Rb₂PbO₃ in Pnma, No. 62 by PBEsol -> unit cell volume (24 atoms) 482.1 Å³, volume per atom 20.09 Å³
BaCrReO₆ in P312, No. 149 by r2SCAN -> unit cell volume (9 atoms) 131.6 Å³, volume per atom 14.62 Å³
Mn₂CdGe in I4mm, No. 107 by PBEsol -> conventional cell volume (8 atoms) 116.1 Å³, volume per atom 14.52 Å³
LiSi₂Sb₃ in Imm2, No. 44 by optB86b-vdW -> cell volume V 337.2 Å³, number of atoms in the cell 12
La₂NiPdO₆ in R3̄, No. 148 by r2SCAN+U -> unit cell volume (hexagonal axes) 366.3 Å³, number of atoms in the cell 30, volume per atom 12.21 Å³
Ga₂SSe₂ in Cc, No. 9 by PBEsol -> cell volume V (20 atoms) 471.7 Å³
Nb3B3C in Cmcm by r2SCAN -> unit-cell volume 293.4 Å³, number of formula units Z 4
SrReO₂N in Pmma, No. 51 by r2SCAN -> unit cell volume (Z = 2) 123.1 Å³, volume per atom 12.31 Å³
HfZrBr4Cl2 in C2 by rev-vdW-DF2 -> unit-cell volume 460.7 Å³, number of atoms in the cell 16
V4Ni4GeSi3 in Pm by PBEsol -> unit cell volume 144.8 Å³, number of formula units Z 1
WMoS₃Te in Pm, No. 6 by rev-vdW-DF2 -> volume of the unit cell 119.9 Å³, number of formula units Z 1
ordered Mg₀.₇₅Zn₀.₂₅Te in R3̄m, No. 166 by r2SCAN+D3(BJ) -> unit cell volume (hexagonal axes, 24 atoms) 602.3 Å³, volume per atom 25.10 Å³
Sr₄MgZnSb₄ in Cm, No. 8 by MACE-MPA-0+D3(BJ) (machine-learned potential) (remark: doubtful: it relaxed to a cell whose proportions differ from the given one's by over 8%) -> conventional cell volume 625.9 Å³, number of formula units Z 2
Ge₂TeSe in R3̄m, No. 166 by r2SCAN+rVV10 -> cell volume (hexagonal axes) 289.8 Å³, number of formula units Z 3
AlN by LAK -> cell volume V 41.87 Å³, number of atoms in the cell 4, volume per atom 10.47 Å³
TaW₂Si₆ in C222, No. 21 by r2SCAN -> volume of the conventional unit cell (18 atoms) 245.7 Å³
Pb₃HfF₁₀ in Pmmm, No. 47 by PBE -> unit cell volume 203.0 Å³, number of atoms in the cell 14, volume per atom 14.50 Å³
Sr₂FeTaO₆ in P2₁/c, No. 14 by r2SCAN -> unit cell volume 250.2 Å³, number of atoms in the cell 20
L12 Fe3Pt in Pm-3m by r2SCAN -> volume of the conventional unit cell (Z = 1) 52.56 Å³, volume per atom 13.14 Å³
NaAuSe in F4̄3m, No. 216 by PET-OMAD-S+D3(BJ) (machine-learned potential) -> unit cell volume (12 atoms) 245.4 Å³
GaAl2AsSb2 in P3m1 by LDA -> cell volume V 156.5 Å³, number of formula units Z 1
MgZr₂S₄ in P2/m, No. 10 by PBEsol -> cell volume (7 atoms) 135.8 Å³
NbVCSi in R3m by PBEsol -> unit cell volume (hexagonal axes) 151.5 Å³, number of atoms in the cell 12
KYS₂ in R3̄m, No. 166 by PET-OMat-S (machine-learned potential) -> cell volume (hexagonal axes) 314.2 Å³, number of atoms in the cell 12